niobium vanadium oxide NbVO5 (Pnma), Hf_{V}, on 1 of 4 sublattice sites | r2SCAN | maximum spin magnetic moment on a single atom 0.197 μB
interface between Sb(0001) and MoN(0001) | r2SCAN+rVV10 | interface separation energy 0.82 J m-2 | adhesion work (no more than twice the surface energy of the metal) 0.60 J m-2 | contact angle 0 degrees | metal–substrate distance 1.60 Å
K2 O3 Te1 (P-3), O_{i}, at the allowed chemical potentials that minimize its formation energy | r2SCAN with HSE06 band edges (remark: further charges may be stable) | defect formation energy with E_F halfway between the VBM and CBM 0.69 eV
intermetallic CeFe4Al8 (I4/mmm) | r2SCAN | real part of the relative permittivity at 633 nm 1.9 | imaginary part of the relative permittivity at 633 nm 23
intermetallic Zr3AgZn2 (P4/mmm) | HSE06 | compression modulus 110 GPa
Ge1 Rb1 S2 (Pnma) | r2SCAN | modulus of rigidity 11 GPa | modulus of elasticity 27 GPa
Sn5Ge3O8 (P4mm), -0.75% biaxial strain in the (001) plane | HSE06@PBE | calculated band-gap energy 0.58 eV
BaNi2Sn2 (C2/m) | r2SCAN | width of the energy range where the principal components of Re ε differ in sign 0.00 eV | mean interband ε″ (800–2500 nm) 29
Fe3OF5 (P1) | r2SCAN+U | avg. Bader vol. (Fe) 9.1 Å^3 | avg. Bader vol. (O) 14.0 Å^3 | avg. Bader vol. (F) 13.0 Å^3
calcium lanthanum yttrium selenide CaLaY2Se4 (P2/m) | r2SCAN+rVV10 | compression modulus 75 GPa
intermetallic CePtGa4 (Cmcm) | r2SCAN | modulus of rigidity 47 GPa | modulus of elasticity 121 GPa
As2Te1.5Se1.5 (C2/m), random alloy | HSE06 | E_c(k ≈ (0.62, 0, −0.49)) − E_VBM 0.89 eV | E_c(k ≈ (0.03, 0, 0.31)) − E_VBM 0.91 eV | E_c(k ≈ (0.26, 0, −0.47)) − E_VBM 0.94 eV | band gap to the lowest conduction band at (1, 0, 0) on the Brillouin zone boundary 1.04 eV